DFT results

Q: What does HSE06 give for Y on Ge's site in pyrochlore Y2Ge2O7 (Fd-3m) (remark: further charges may be stable)?
A: The transition level ε(0/+1) measured from the VBM is 0.18 eV, the transition level ε(0/+1) measured down from the CBM is 5.01 eV, the transition level ε(-1/0) measured from the VBM is 0.90 eV and the transition level ε(-1/0) measured down from the CBM is 4.28 eV.

Task: estimate the HSE06 result for a Ti-on-Zr substitution in glassy ZrSiO4 (site average) (remark: this method failed its lab check; a learned potential made the glass).
Answer: transition level ε(0/+1) measured from the VBM 0.79 eV, transition level ε(0/+1) measured down from the CBM 4.78 eV, transition level ε(-1/0) measured from the VBM 4.40 eV and transition level ε(-1/0) measured down from the CBM 1.17 eV

Task: estimate the r2SCAN+rVV10 with HSE06 band edges result for an Al-on-Zn substitution in Hg3S4Zn (P-43m, #215).
Answer: transition level ε(0/+1) measured from the VBM 1.04 eV and transition level ε(0/+1) measured down from the CBM 0.00 eV

Task: estimate the r2SCAN+rVV10 with HSE06 band edges result for interstitial H in Sr6SeS5 (C2/m).
Answer: transition level ε(-1/+1) measured from the VBM 2.05 eV and transition level ε(-1/+1) measured down from the CBM 1.31 eV

Q: What does HSE06 give for a complex of an In-on-Hf substitution and a Ta-on-Hf substitution in baddeleyite-type HfO2?
A: The transition level ε(0/+1) measured from the VBM is 0.34 eV, the transition level ε(0/+1) measured down from the CBM is 5.35 eV, the transition level ε(-1/0) measured from the VBM is 4.77 eV, the transition level ε(-1/0) measured down from the CBM is 0.91 eV, the transition level ε(-2/-1) measured from the VBM is 5.39 eV and the transition level ε(-2/-1) measured down from the CBM is 0.30 eV.

Task: estimate the HSE06 result for a C-on-As substitution in AlAs3Sr3 (Cmce, #64) (crystallographic site 8f, atomic coordinates (0, 0.21, 0.4)).
Answer: transition level ε(+1/+2) measured from the VBM 0.08 eV, transition level ε(+1/+2) measured down from the CBM 1.50 eV, transition level ε(0/+1) measured from the VBM 0.17 eV, transition level ε(0/+1) measured down from the CBM 1.42 eV, transition level ε(-1/0) measured from the VBM 0.43 eV and transition level ε(-1/0) measured down from the CBM 1.15 eV

Q: What does HSE06 give for F on O's site in HfW2O8 (P213) (site 4a at 0.48 0.48 0.48) (remark: further charges may be stable)?
A: The transition level ε(0/+1) measured from the VBM is 4.01 eV, the transition level ε(0/+1) measured down from the CBM is 1.43 eV, the transition level ε(-1/0) measured from the VBM is 4.75 eV and the transition level ε(-1/0) measured down from the CBM is 0.69 eV.

Task: estimate the HSE06 result for a C-on-O substitution in B3 OZn.
Answer: transition level ε(0/+1) measured from the VBM 1.16 eV, transition level ε(0/+1) measured down from the CBM 1.24 eV, transition level ε(-1/0) measured from the VBM 2.26 eV and transition level ε(-1/0) measured down from the CBM 0.14 eV